DFT results

BN (P63/mmc) / GGA-PBEsol / lowest zone-center optical phonon frequency (negative if imaginary): -730.1 cm^-1
hexagonal close-packed Ti, at a pressure of 12 GPa / PET-MAD-S 1.6 (machine-learned potential) / lowest zone-center optical phonon frequency (negative if imaginary): 99.13 cm^-1
wurtzite MgTe (P63mc) / GGA-PBEsol / lowest zone-center optical phonon frequency (negative if imaginary): 36.30 cm^-1
hexagonal LiI, [11-20]–[0001] shear strain: +3% / GGA-PBEsol / lowest zone-center optical phonon frequency (negative if imaginary): 28.93 cm^-1
TaInN2 (P3m1, trigonal) / MACE-MPA-0 (machine-learned potential) (remark: doubtful: it relaxed to a cell whose proportions differ from the given one's by over 8%) / lowest zone-center optical phonon frequency (negative if imaginary): 39.47 cm^-1
WGeSi (P4/nmm, tetragonal) / PET-OMat-S (machine-learned potential) / lowest zone-center optical phonon frequency (negative if imaginary): 115.9 cm^-1
CuAu-ordered InGaP2 (P-4m2, tetragonal) / GGA-PBEsol / lowest zone-center optical phonon frequency (negative if imaginary): 78.35 cm^-1 / average lattice thermal conductivity at room temperature: 53.45 W/(m·K) / lattice thermal conductivity perpendicular to the c axis at room temperature: 57.12 W/(m·K) / phonon thermal conductivity along the c-axis at room temperature: 46.12 W/(m·K) / isotropic average of the lattice thermal conductivity tensor at room temperature in the absence of isotopic disorder: 55.36 W/(m·K)
VTe2 (P-3m1) / PET-OMat-S (machine-learned potential) / lowest zone-center optical phonon frequency (negative if imaginary): 100.2 cm^-1
GaSb, -1% equibiaxial strain in (001) / PET-MAD-S 1.6 (machine-learned potential) / lowest zone-center optical phonon frequency (negative if imaginary): 223.9 cm^-1
Ti3Sn (Pm-3m, cubic) / PET-OMat-S (machine-learned potential) / lowest zone-center optical phonon frequency (negative if imaginary): 141.2 cm^-1
SnGe2SiO8 (Pmmm, orthorhombic) / rigid-ion Morse (force field) / lowest zone-center optical phonon frequency (negative if imaginary): -160.0 cm^-1
fluorite-type BaCl2, at a pressure of 2 GPa / GGA-PBEsol / lowest zone-center optical phonon frequency (negative if imaginary): 150.5 cm^-1 / average lattice thermal conductivity at room temperature: 5.304 W/(m·K) / isotropic average of the lattice thermal conductivity tensor at room temperature in the absence of isotopic disorder: 5.378 W/(m·K)